- Rb₂Ce₂HfS₆ (C2/m): r2SCAN+rVV10 E above hull 32 meV/atom, E_coh per atom 5.25 eV per atom, mass density 4.17 g/cm^3, ΔHf (incl. SOC) -2.011 eV per atom
- Cs₂TlRuF₆ (Fm3̄m): r2SCAN E above hull 17 meV/atom, E_coh per atom 3.91 eV per atom, mass density 5.69 g/cm^3, ΔHf (incl. SOC) -2.394 eV per atom
- KUCl₆ (C2): r2SCAN+U E above hull 19 meV/atom, mass density 2.82 g/cm^3
- AgAlTe₂ (Pmn2₁): r2SCAN+rVV10 E above hull 82 meV/atom, E_coh per atom 3.30 eV per atom, mass density 5.31 g/cm^3, ΔHf (incl. SOC) -0.306 eV per atom
- K₇SrLu₂B₁₅O₃₀ (R32): r2SCAN E above hull 0.0 meV/atom, E_coh per atom 6.27 eV per atom, mass density 2.99 g/cm^3
- NaLi₃(NO₃)₄ (R32): r2SCAN E above hull 12 meV/atom, E_coh per atom 3.96 eV per atom, mass density 2.35 g/cm^3
- YTeF (P4/nmm): r2SCAN+rVV10 E above hull 94 meV/atom, E_coh per atom 5.44 eV per atom, mass density 6.37 g/cm^3, ΔHf (incl. SOC) -2.856 eV per atom
- NiCoGaO₄ (P4₁22): r2SCAN+U E above hull 0.0 meV/atom, mass density 6.17 g/cm^3